band alignment in G0W0 (on r2SCAN's bands) predicts that the (10-1) surface plane of In2AlTeI3 (space group P2_1) has a surface quasiparticle ionisation energy (IE) from G_0W_0 of 5.70 eV and a G0W0 electron affinity of the most stable surface of 3.37 eV.